- YScGaN3 (space group Imm2), external pressure of 7.5 GPa: LAK theoretical direct gap Eg,dir 2.206 eV
- antifluorite dimagnesium germanide (space group Fm-3m): DFT (r2SCAN) r2SCAN-BTE κl ∥ a at 300 K 10.11 W/m·K, r2SCAN lattice thermal conductivity κL in the b direction at 300 K from the phonon Boltzmann equation 10.11 W/m·K, lattice thermal conductivity along [001] at 300 K obtained by solving the BTE with r2SCAN force constants 10.11 W/m·K, κ-weighted median phonon MFP (r2SCAN, BTE, 300 K) 14.6 nm, directionally averaged lattice thermal conductivity κl at 300 K for a monoisotopic composition (Peierls–Boltzmann equation, r2SCAN) 10.84 W/m·K, four-phonon (4ph) share of scattering among the phonons responsible for heat transport at 300 K from the Peierls–Boltzmann equation in r2SCAN 7.9 % [experiment: thermal conductivity 6.6 W/(m K) (antifluorite, lattice part), thermal conductivity 0.1 W/(cm K) (298 K, modulated Angström method)]
- Y3Co8Al (space group R3m): DFT (r2SCAN) number of electrons in occupied 4d states per Y atom 2.4, normalized first moment of the occupied Y 4d projected density of states about EF -2.54 eV, number of electrons in occupied 3d states per Co atom 7.8, normalized first moment of the occupied Co 3d projected density of states about EF -2.45 eV, number of electrons in occupied 3p states per Al atom 2.5, normalized first moment of the occupied Al 3p projected density of states about EF -3.18 eV
- C30H36Br2N2O4 (space group P-1): r2SCAN+rVV10 number of electrons in occupied 2p states per C atom 2.8, occupied C 2p band center relative to the valence band maximum -4.36 eV, number of electrons in occupied 1s states per H atom 0.7, occupied H 1s band center relative to the valence band maximum -4.17 eV, number of electrons in occupied 2p states per O atom 4.6, occupied O 2p band center relative to the valence band maximum -2.98 eV
- MgZn3Se4 (space group I-42m): G₀W₀@r2SCAN theoretical G0W0 band gap 3.20 eV
- HgSiSe (space group Pmn21): DFT (r2SCAN) theoretical Eg 0.00 eV
- Ti2VO5 (space group Cc): r2SCANh maximum local magnetic moment 1.90 μ_B, volume magnetization μ0M 0.00 T, energy advantage of parallel spin alignment over the best alternative arrangement -30 meV per magnetic atom
- CdZnO2 (space group Pmc21): hybrid DFT (HSE06) formation energy from the elements -1.27 eV per atom